| Compound | Symmetry | Case | Method | Remark | Result |
|---|---|---|---|---|---|
| AuCrO2 | #166 | on the lattice of AuNiO2 | HSE | - | largest on-site spin moment 2.614 Bohr magnetons |
| CaVZnF6 | #149 | - | GGA-PBEsol | - | largest on-site spin moment 2.356 Bohr magnetons |
| MnPd2O6 | #162 | - | LDA | - | largest on-site spin moment 2.622 Bohr magnetons; m_h* (harmonic average over directions) 3.678 mₑ |
| Ti2Si2O7 | C2/m | +0.75% uniaxial strain along [010] | r²SCAN | doubtful: it relaxed to a cell whose proportions differ from the given one's by over 8% | largest on-site spin moment 0.904 Bohr magnetons; E(ε) − E(0) 0.199 meV atom⁻¹; stress along the uniaxial loading direction (positive for tension) 0.926 GPa |